Simulation summary

Crystal & Space group & Theory & Result \\
\hline
monoclinic Ca$_3$Pt$_3$Ga$_8$ & C2/m & DFT-r2SCAN & ρλ along the worst axis 41.5 ×10⁻¹⁶ Ω m² \\
tetragonal Mn$_3$Pd$_{12}$In & P4/mmm & DFT-r2SCAN & ρλ along the worst axis 13.2 ×10⁻¹⁶ Ω m²; degree of spin polarization of the current 25 % \\
Y2SnSi2 & P4/mbm & DFT-r2SCAN & ρλ along the worst axis 22.2 ×10⁻¹⁶ Ω m² \\
hexagonal Nb$_2$MoB$_6$ & P6/mmm & DFT-r2SCAN & ρλ along the worst axis 9.48 ×10⁻¹⁶ Ω m² \\
orthorhombic Ag$_3$Au$_8$Zn$_2$ & Cmmm & DFT-r2SCAN & ρλ along the worst axis 17.6 ×10⁻¹⁶ Ω m² \\
orthorhombic Ti$_6$GaC$_4$ & Cmcm & DFT-r2SCAN & ρλ along the worst axis 25.1 ×10⁻¹⁶ Ω m² \\
orthorhombic Ba$_2$GaSi$_3$ & Fmmm & DFT-r2SCAN & ρλ along the worst axis 50.2 ×10⁻¹⁶ Ω m² \\
tetragonal Ca$_4$MgAg & P4/mmm & DFT-r2SCAN & ρλ along the worst axis 17.1 ×10⁻¹⁶ Ω m² \\
IrAg2Ga8 & C2/m & DFT-r2SCAN & ρλ along the worst axis 30.4 ×10⁻¹⁶ Ω m² \\
hexagonal Sc$_3$NiAl$_3$Sn$_2$ & P-62m & DFT-r2SCAN & ρλ along the worst axis 28.1 ×10⁻¹⁶ Ω m² \\
tetragonal Sc$_2$MgRh$_5$B$_2$ & P4/mbm & DFT-r2SCAN & ρλ along the worst axis 22.8 ×10⁻¹⁶ Ω m² \\
monoclinic Ni$_4$AlSi & C2/m & DFT-r2SCAN & ρλ along the worst axis 8.87 ×10⁻¹⁶ Ω m² \\
orthorhombic Ca$_8$P$_5$ & Amm2 & r²SCAN+rVV10 & ρλ along the worst axis 390 ×10⁻¹⁶ Ω m²; degree of spin polarization of the current 100 % \\
tetragonal ZrNbC$_2$ & P4/mmm & DFT-r2SCAN & ρλ along the worst axis 11.2 ×10⁻¹⁶ Ω m² \\
hexagonal ScGaAl & P-6m2 & DFT-r2SCAN & ρλ along the worst axis 19.9 ×10⁻¹⁶ Ω m² \\
2H-silver nickelate & P6$_3$/mmc & r²SCAN+U & ρλ along the worst axis 29.8 ×10⁻¹⁶ Ω m²; degree of spin polarization of the current 100 % \\
Rb3Ag2CaBr9 & P-3m1 & r²SCAN+rVV10 & ρλ along the worst axis 231 ×10⁻¹⁶ Ω m² \\
orthorhombic MnPdCu$_2$ & Pmmn & DFT-r2SCAN & ρλ along the worst axis 10.8 ×10⁻¹⁶ Ω m²; degree of spin polarization of the current 40 % \\
trigonal V$_6$CrAl$_2$ & P-3m1 & DFT-r2SCAN & ρλ along the worst axis 28.6 ×10⁻¹⁶ Ω m² \\
CaPt2O6 & P-31m & DFT-r2SCAN & ρλ along the worst axis 42.4 ×10⁻¹⁶ Ω m²; degree of spin polarization of the current -100 % \\
orthorhombic CuScTiS$_4$ & Imma & DFT-r2SCAN & ρλ along the worst axis 895 ×10⁻¹⁶ Ω m² \\
tetragonal Y$_2$NiRh & P4/mmm & DFT-r2SCAN & ρλ along the worst axis 13.0 ×10⁻¹⁶ Ω m² \\
monoclinic Ba$_{12}$Pd$_5$Ag & C2/m & r²SCAN+rVV10 & ρλ along the worst axis 54.7 ×10⁻¹⁶ Ω m² \\
monoclinic Ac$_2$Fe$_2$Ge$_2$C & C2/m & DFT-r2SCAN & ρλ along the worst axis 214 ×10⁻¹⁶ Ω m² \\